Computed values

Crystal, Symmetry, System, Method, Remark, Result
Ni₃FeMo₂, P6₃/mmc, -, DFT (r2SCAN), -, magnetic ordering (Curie) temperature 1060 K; T_MF 1320 K; Curie–Weiss temperature 1320 K; magnon bandwidth 166 meV
InCe₂S₅, Pbam, -, hybrid DFT (HSE06), -, maximum absolute local magnetic moment on Ce (atomic-sphere integration) 0.90 Bohr magnetons; maximum absolute local magnetic moment on S (atomic-sphere integration) 0.43 Bohr magnetons
YTOS (Y₂Ti₂O₅S₂), I4/mmm, absolute temperature 600 K, DFT (r2SCAN), -, v_median of heat carriers along the axis of largest κ 3.0 km/s; median heat-carrier lifetime in the most thermally conductive direction 2.5 ps
Cd₂MgS₂Se, P1, -, DFT (PBEsol), doubtful: it relaxed to a cell whose proportions differ from the given one's by over 8%, lowest zone-center optical phonon frequency (negative if imaginary) 50.24 cm-1
GaMo₃Ti₄, Pmmm, -, DFT (r2SCAN), -, ε_2 at 0.5 eV excluding the intraband (Drude) term 98; ε_2 at 0.75 eV excluding the intraband (Drude) term 71; ε_2 at 1 eV excluding the intraband (Drude) term 47; ε_2 at 1.25 eV excluding the intraband (Drude) term 32; ε_2 at 1.5 eV excluding the intraband (Drude) term 26; ε_2 at 2 eV excluding the intraband (Drude) term 28
SnInNb, Ama2, -, DFT (r2SCAN), -, net magnetic moment μ 0.00 μB per atom
Na3LaNp2Se6, C2/m, -, r²SCAN+rVV10, -, net magnetization 0.29 T
Al₃Ga₂N₅, I4/mmm, at a pressure of 4 GPa, DFT (r2SCAN), doubtful: the result may have an error that comes from the set-up or the analysis, lowest zone-center optical phonon frequency (negative if imaginary) 139.8 cm-1
OsHg₇Cu₁₆Si₈Te₂₄S₈(110) surface, Cm, -, r²SCAN+rVV10, -, E_surf 0.46 J/m2
CoTb₇I₁₂, R-3, -, r²SCAN+rVV10, -, shortest Tb–Co bond length 2.60 angstrom; shortest Tb–I bond length 3.03 angstrom
Rb2SeCl4Br2, I4/mmm, -, hybrid DFT (HSE06), -, E_f -1.09 eV/atom
AlAgCu, C2/m, -, DFT (r2SCAN), -, ε_2 at 3 eV excluding the intraband (Drude) term 12; ε_2 at 5 eV excluding the intraband (Drude) term 4.7